DFT results

At the r²SCAN level, Ni3Sn2 shows a relative formation volume ΔVf/V_elements of -14.3 %, a formation energy of -128.0 kJ/mol and a formation energy relative to competing phases of -18.5 kJ/mol.